First-principles data

## InSe2Ta (No. 187)
r2SCAN results
wavelength of the reflectance dip: 480 nm
dip reflectivity R_dip: 31 %

## AuNb2Rh (No. 123)
r2SCAN results
wavelength of the reflectance dip: 460 nm
dip reflectivity R_dip: 51 %

## Ir2MoTi3 (No. 65)
r2SCAN results
wavelength of the reflectance dip: 390 nm
dip reflectivity R_dip: 52 %

## ScCoAl (P-62m)
r2SCAN results
wavelength of the reflectance dip: 670 nm
dip reflectivity R_dip: 50 %

## HfY2Zn6 (No. 191)
r2SCAN results
wavelength of the reflectance dip: 420 nm
dip reflectivity R_dip: 34 %

## BaP2Pd2Y (No. 164)
r2SCAN results
wavelength of the reflectance dip: 410 nm
dip reflectivity R_dip: 23 %

## CLaRh3 (No. 221)
r2SCAN results
wavelength of the reflectance dip: 440 nm
dip reflectivity R_dip: 39 %

## CLa3Sb (No. 221)
r2SCAN+rVV10 results
wavelength of the reflectance dip: 620 nm
dip reflectivity R_dip: 23 %

## BaSrCa2Rh (P4/mmm)
r2SCAN results
wavelength of the reflectance dip: 610 nm
dip reflectivity R_dip: 46 %

## Ba6MgZn5 (No. 65)
r2SCAN results
wavelength of the reflectance dip: 660 nm
dip reflectivity R_dip: 49 %

## BaPRh (No. 198)
r2SCAN results
wavelength of the reflectance dip: 750 nm
dip reflectivity R_dip: 39 %

## HfRh2Sc (No. 225)
r2SCAN results
wavelength of the reflectance dip: 430 nm
dip reflectivity R_dip: 31 %

## LaNiSi (I41md)
r2SCAN results
wavelength of the reflectance dip: 460 nm
dip reflectivity R_dip: 39 %

## Pd3ZnIn3 (R-3m)
r2SCAN results
wavelength of the reflectance dip: 400 nm
dip reflectivity R_dip: 43 %

## ordered Nb2In0.5Ga0.5B (No. 187)
r2SCAN results
wavelength of the reflectance dip: 520 nm
dip reflectivity R_dip: 44 %

## Co3Sc2V (No. 166)
r2SCAN results
wavelength of the reflectance dip: 610 nm
dip reflectivity R_dip: 55 %